Simulation summary

AgC4N3 (Ima2)
functional: DFT (r2SCAN)
static dielectric constant κ: 5

hexagonal LaAcBr₆ (P6̄, #174)
functional: r2SCAN+rVV10
ΔEf: -2.3 eV/atom

AlBNAs (P-6m2)
functional: PBE+D3(BJ)
remark: doubtful
relative permittivity εr (electronic contribution, averaged over directions): 11.92

hcp lutetium
functional: DFT (PBEsol)
lattice parameter along the a axis: 3.446 angstrom
unit-cell edge length c: 5.353 angstrom
crystal density: 10.56 g/cm3
mean nearest-neighbour distance: 3.335 angstrom
minimum first-shell coordination distance d_min of Lu: 3.335 angstrom
longest Lu–neighbour distance in the first coordination sphere: 3.446 angstrom
experiment: a = 3.505, c = 5.549 Å (hcp, 297 K), density = 9.849 g/cm³ (hexagonal, 293 K)

Ag3Co2F7 (Cm)
functional: r2SCAN+U
crystal density: 6.13 g/cm3
energy above the lowest-energy combination of other phases: 18 meV atom⁻¹

graphite (carbon) (P6₃/mmc, #194)
functional: LDA (VWN)
calculated energy band gap: 0.0 eV
experiment: band gap = 0.0 eV (graphite, 0 K)

tetragonal Li₂RhBeP₂ (P4̄m2, #115)
functional: DFT (r2SCAN)
ΔEf: -0.6 eV/atom

SrGa2 (P6/mmm)
functional: DFT (PBEsol)
Allen–Dynes logarithmic average frequency: 12.0 meV
London magnetic penetration depth of the defect-free crystal: 60 nm
superconducting coherence length in the clean limit: 2984 nm
electron–phonon coupling constant times mean square phonon energy: 87 meV²

Ti3N2H (R3m)
functional: isotropic Eliashberg theory in PBEsol
superconducting critical temperature Tc from the isotropic Eliashberg equations: 1.2 K

orthorhombic BaCaTc₂O₆ (Pmc2₁, #26)
functional: DFT (r2SCAN)
largest local moment: 1.46 μ_B
magnetization: 0.00 T
energy by which FM order is favored over the best competing order: -317 meV per magnetic atom

tetragonal KSnI₃ (potassium tin iodide) (P4/mbm, #127)
functional: hybrid DFT (HSE06)
calculated direct band gap: 0.83 eV

tetragonal BeGa₂O₄ (I4̄2d, #122)
functional: DFT (r2SCAN)
atomic volume: 10 Å³ per atom